Simulation summary

PET-MAD-S 1.6 (machine-learned potential) gives BiInRb₂Cl₆ (R3, rhombohedral) a unit cell volume (hexagonal axes) of 1051 Å³ and a number of atoms in the cell of 30.
r2SCAN meta-GGA predicts that RhPt₃ (Pm-3m, cubic) has a conventional cell volume of 59.59 Å³ and a number of formula units Z of 1.
CHGNet 0.3.0 (machine-learned potential) gives monoclinic NaOH (P21/m) (remark: doubtful) a cell volume (Z = 2) of 67.69 Å³.
r2SCAN meta-GGA predicts that InAu₆ (P4/mmm, tetragonal) has a conventional cell volume (Z = 1) of 135.7 Å³.
PET-OMAD-S (machine-learned potential) gives Ag5InSn2 (Pmm2) a unit cell volume (8 atoms) of 154.5 Å³.
optB86b-vdW gives A15 Mo₃Si (Pm-3n, cubic) a conventional cell volume of 116.7 Å³ and a number of formula units Z of 2.
DFT (PBEsol) predicts that Al₄GaIn₅P₆Sb₄ (Cm, monoclinic) has a cell volume of 1049 Å³ and a number of formula units Z of 2.
DFT (PBEsol) gives NiRu₆Ta₅ (Immm, orthorhombic) a cell volume V (Z = 2) of 359.6 Å³.